DFT results

[r2SCAN+rVV10] monoclinic BiInSeS2 in #11: average Bader volume of Bi = 24.6 Å3, average Bader volume of In = 18.3 Å3, average Bader volume of Se = 37.8 Å3, average Bader volume of S = 26.3 Å3
[r²SCAN] tetragonal WPdPt2 intermetallic in #123: average Bader volume of W = 12.7 Å3, average Bader volume of Pd = 14.9 Å3, average Bader volume of Pt = 16.6 Å3
[r2SCAN+U] triclinic V4O7F5 in #1: average Bader volume of V = 6.6 Å3, average Bader volume of O = 14.4 Å3, average Bader volume of F = 13.5 Å3
[r²SCAN] Ba4SnSb in I41/amd: average Bader volume of Ba = 36.6 Å3, average Bader volume of Sn = 75.2 Å3, average Bader volume of Sb = 67.8 Å3
[r2SCAN+rVV10] Eu(NH3)2Br2 in C2/m: average Bader volume of Eu = 21.1 Å3, average Bader volume of N = 19.9 Å3, average Bader volume of H = 4.3 Å3, average Bader volume of Br = 44.4 Å3
[r²SCAN] triclinic CsHPO3F in #2: average Bader volume of Cs = 36.0 Å3, average Bader volume of H = 1.2 Å3, average Bader volume of P = 3.0 Å3, average Bader volume of O = 18.8 Å3, average Bader volume of F = 17.4 Å3
[r²SCAN] rhombohedral Na4CeSc3Se8 (sodium cerium scandium selenide) in #166: average Bader volume of Na = 9.6 Å3, average Bader volume of Ce = 20.1 Å3, average Bader volume of Sc = 11.1 Å3, average Bader volume of Se = 37.1 Å3
[r2SCAN+rVV10] monoclinic Ba2(CN2)BrCl in #8: average Bader volume of Ba = 26.6 Å3, average Bader volume of C = 7.3 Å3, average Bader volume of N = 19.2 Å3, average Bader volume of Br = 39.2 Å3, average Bader volume of Cl = 35.2 Å3
[r²SCAN] hexagonal U5Ge4 (uranium germanide) in #193: average Bader volume of U = 22.7 Å3, average Bader volume of Ge = 23.6 Å3
[r2SCAN+rVV10] monoclinic Ba6SbAs2P in #14: average Bader volume of Ba = 34.0 Å3, average Bader volume of Sb = 63.0 Å3, average Bader volume of As = 55.0 Å3, average Bader volume of P = 46.0 Å3
[r2SCAN+U] tetragonal MgFeAlO4 (magnesium iron aluminum oxide) in #91: average Bader volume of Mg = 5.2 Å3, average Bader volume of Fe = 7.5 Å3, average Bader volume of Al = 3.2 Å3, average Bader volume of O = 13.7 Å3
[r²SCAN] monoclinic ZnPtF5 (zinc platinum fluoride) in #15: average Bader volume of Zn = 9.9 Å3, average Bader volume of Pt = 15.7 Å3, average Bader volume of F = 14.5 Å3
[r²SCAN] tetragonal HfV2 intermetallic in #139: average Bader volume of Hf = 18.1 Å3, average Bader volume of V = 16.9 Å3
[r²SCAN] tetragonal VAlAsO in #129: average Bader volume of V = 11.5 Å3, average Bader volume of Al = 5.6 Å3, average Bader volume of As = 24.8 Å3, average Bader volume of O = 12.4 Å3
[r2SCAN+rVV10] monoclinic NiTiSnSe3 (nickel titanium tin selenide) in #11: average Bader volume of Ni = 12.1 Å3, average Bader volume of Ti = 9.8 Å3, average Bader volume of Sn = 24.0 Å3, average Bader volume of Se = 26.5 Å3
[r2SCAN+U+rVV10] triclinic KCu2MoCl8 (potassium copper molybdenum chloride) in #2: average Bader volume of K = 21.8 Å3, average Bader volume of Cu = 13.3 Å3, average Bader volume of Mo = 12.5 Å3, average Bader volume of Cl = 28.9 Å3
[r²SCAN] tetragonal BaBi2Al4O12 (barium bismuth aluminum oxide) in #87: average Bader volume of Ba = 25.3 Å3, average Bader volume of Bi = 12.2 Å3, average Bader volume of Al = 3.2 Å3, average Bader volume of O = 13.5 Å3
[r2SCAN+rVV10] monoclinic K2LaPaSe4 (potassium lanthanum protactinium selenide) in #10: average Bader volume of K = 21.4 Å3, average Bader volume of La = 22.4 Å3, average Bader volume of Pa = 23.4 Å3, average Bader volume of Se = 39.1 Å3
[r²SCAN] orthorhombic Y3Rh2Ga3 intermetallic in #63: average Bader volume of Y = 16.5 Å3, average Bader volume of Rh = 24.6 Å3, average Bader volume of Ga = 21.5 Å3
[r²SCAN] monoclinic Sc4GeAs2Se in #10: average Bader volume of Sc = 11.3 Å3, average Bader volume of Ge = 30.5 Å3, average Bader volume of As = 30.1 Å3, average Bader volume of Se = 29.3 Å3
[r²SCAN] Cu14AuZn in Amm2: average Bader volume of Cu = 11.7 Å3, average Bader volume of Au = 17.6 Å3, average Bader volume of Zn = 11.2 Å3
[r2SCAN+U] tetragonal Fe2CrO4 (iron chromium oxide) in #76: average Bader volume of Fe = 9.3 Å3, average Bader volume of Cr = 7.5 Å3, average Bader volume of O = 12.0 Å3
[r²SCAN] trigonal BaYPt2Zn2 intermetallic in #164: average Bader volume of Ba = 28.2 Å3, average Bader volume of Y = 14.6 Å3, average Bader volume of Pt = 30.0 Å3, average Bader volume of Zn = 17.6 Å3
[r²SCAN] La3Ir7Cu2 in R-3m: average Bader volume of La = 18.9 Å3, average Bader volume of Ir = 19.2 Å3, average Bader volume of Cu = 11.9 Å3
[r2SCAN+rVV10] orthorhombic Y4SiSe2 in #63: average Bader volume of Y = 18.8 Å3, average Bader volume of Si = 38.8 Å3, average Bader volume of Se = 31.4 Å3
[r²SCAN] Y3Pd2CuAl3 in P-62m: average Bader volume of Y = 15.5 Å3, average Bader volume of Pd = 27.9 Å3, average Bader volume of Cu = 24.9 Å3, average Bader volume of Al = 16.1 Å3
[r²SCAN] ZrCrMn in Imma: average Bader volume of Zr = 16.1 Å3, average Bader volume of Cr = 16.3 Å3, average Bader volume of Mn = 17.2 Å3
[r²SCAN] tetragonal YScMgRu intermetallic in #99: average Bader volume of Y = 18.1 Å3, average Bader volume of Sc = 13.1 Å3, average Bader volume of Mg = 25.8 Å3, average Bader volume of Ru = 31.7 Å3
[r²SCAN] orthorhombic La4Ni3Ga intermetallic in #25: average Bader volume of La = 25.3 Å3, average Bader volume of Ni = 22.5 Å3, average Bader volume of Ga = 25.1 Å3
[r²SCAN] Sr2Au3ZnGe4 in P-4m2: average Bader volume of Sr = 18.7 Å3, average Bader volume of Au = 25.7 Å3, average Bader volume of Zn = 16.4 Å3, average Bader volume of Ge = 20.1 Å3
[r2SCAN+U] monoclinic CuHgZnF6 (copper mercury zinc fluoride) in #15: average Bader volume of Cu = 9.0 Å3, average Bader volume of Hg = 18.8 Å3, average Bader volume of Zn = 8.5 Å3, average Bader volume of F = 13.9 Å3
[r²SCAN] monoclinic Pd4Cu2B (palladium copper boride) in #12: average Bader volume of Pd = 15.5 Å3, average Bader volume of Cu = 12.4 Å3, average Bader volume of B = 5.6 Å3